Simulation summary

With r²SCAN+rVV10, we obtain for VTe4I (P-1) a quadrupole coupling size (I) of 457 MHz and a highest NQR line (I) of 134 MHz.